{"formula": "delafossite CuScO2", "sg": "R-3m", "case": "Zr incorporated on the Sc sublattice", "xc": "r2SCAN with HSE06 band edges", "remark": "further charges may be stable", "ZPL energy for hole capture by the -1 charge state [eV]": 2.65, "Franck–Condon shift for hole capture at charge -1 [eV]": 0.59, "mean phonon energy E_ph for capture of a hole by the -1 charge state [meV]": 55, "S (Huang–Rhys, lower bound) for h⁺ capture at q = -1": 10.7, "classical NMP hole-capture barrier (initial charge state -1) [eV]": 1.78, "peak photon energy emitted if hole capture by the -1 charge state is radiative [eV]": 2.06}
{"formula": "Pm-3m LaCd(100) on I4/mmm Sr2TiO4(001)", "xc": "r2SCAN+rVV10", "remark": "this method failed a lab check: work of separation", "ideal work of separation [J m-2]": 1.85}
{"formula": "interface of InAs with InAlAs (81.25% In) on a (001) InAs substrate", "xc": "HSE06+SOC", "conduction band lineup (In0.8125Al0.1875As measured from InAs) [eV]": 0.240, "valence band lineup (InAs measured from In0.8125Al0.1875As) [eV]": 0.049, "computed band gap of InAs [eV]": 0.300, "computed band gap of In0.8125Al0.1875As [eV]": 0.589}
{"formula": "Ca4SnSe5", "sg": "C2/m", "case": "electron carriers", "xc": "HSE06+SOC", "900 K Seebeck coefficient when doped to 1e+18 carriers per cubic centimeter [uV/K]": -645, "900 K Seebeck coefficient when doped to 1e+19 carriers per cubic centimeter [uV/K]": -447, "900 K Seebeck coefficient when doped to 1e+20 carriers per cubic centimeter [uV/K]": -255, "900 K Seebeck coefficient when doped to 1e+21 carriers per cubic centimeter [uV/K]": -99}
{"formula": "TiSiTe3", "sg": "R-3", "xc": "r2SCAN+rVV10", "E above hull [meV/atom]": 31, "cohesive energy per atom [eV atom⁻¹]": 3.95, "density ρ [g/cm^3]": 5.32, "formation enthalpy with spin-orbit coupling [eV atom⁻¹]": -0.491}
{"formula": "Ag(001) on Ru-ended RuSi(111) (caesium chloride structure)", "xc": "r2SCAN+rVV10", "ideal work of separation [J m-2]": 2.45, "adhesion energy W_ad (capped at twice the metal's surface energy) [J m-2]": 2.45, "contact angle [°]": 27, "equilibrium interfacial distance d_0 [Å]": 1.91}
{"formula": "Ba4SSe3", "sg": "Cmmm", "case": "biaxially strained by +1.2% in the (100) plane", "xc": "r²SCAN", "computed smallest valence-to-conduction band gap at the same k-point [eV]": 2.411}
{"formula": "RbScTe2", "sg": "P63/mmc", "xc": "r²SCAN", "electron band mass [mₑ]": 0.68}